orthorhombic CdHg$_{2}$Zn$_{2}$Te$_{5}$ [#44] | GGA-PBEsol | volume of the conventional unit cell: 634.0 Å³ | number of formula units Z: 2
tetragonal Ti$_{2}$ReGe$_{2}$ [#127] | r²SCAN | volume of the conventional unit cell (10 atoms): 152.2 Å³
tetragonal Ta$_{5}$TiFe$_{2}$ [#115] | r2SCAN+rVV10 | volume of the conventional unit cell: 125.5 Å³ | number of atoms in the cell: 8
tetragonal Pd$_{6}$AgAuZn$_{4}$ [#139] | r²SCAN | volume of the conventional unit cell: 351.3 Å³ | number of formula units Z: 2
EuLu2S3 [P-3m1] | r²SCAN | volume of the conventional unit cell: 125.6 Å³ | number of formula units Z: 1
tetragonal LiCu$_{2}$PSe$_{4}$ [#82] | HSE06+D3 | volume of the conventional unit cell: 320.3 Å³ | number of formula units Z: 2
zincblende CdTe [#216] | bond-order (force field) | volume of the conventional unit cell: 272.7 Å³ | number of atoms in the cell: 8
tetragonal NdAgCl$_{4}$ [#125] | r2SCAN+rVV10 | volume of the conventional unit cell (Z = 2): 300.4 Å³ | volume per atom: 25.03 Å³
cubic K$_{3}$NbTe$_{4}$ [#217] | r2SCAN+rVV10 | volume of the conventional unit cell (Z = 2): 604.3 Å³
ZrTaSi2 [P21/m] | GGA-PBEsol | volume of the conventional unit cell (Z = 2): 128.5 Å³ | volume per atom: 16.06 Å³
trigonal Sn$_{3}$Ge$_{3}$Si$_{2}$ [#156] | optB88-vdW | volume of the conventional unit cell: 220.5 Å³ | number of formula units Z: 1
monoclinic K$_{3}$NdSm$_{2}$Se$_{6}$ [#12] | r2SCAN+rVV10 | volume of the conventional unit cell: 717.8 Å³ | number of atoms in the cell: 24
tetragonal PbCd$_{14}$Te$_{16}$ [#111] | r2SCAN+rVV10 | volume of the conventional unit cell: 1085 Å³ | number of atoms in the cell: 31 | volume per atom: 35.00 Å³
Li4(SO4)S [Ima2] | r²SCAN | volume of the conventional unit cell (40 atoms): 531.2 Å³
tetragonal Cs$_{2}$SrH$_{4}$ [#139] | r²SCAN | volume of the conventional unit cell (14 atoms): 367.4 Å³ | volume per atom: 26.24 Å³
Ga14AlTiO24 [P1] | r²SCAN | volume of the conventional unit cell: 420.4 Å³ | number of atoms in the cell: 40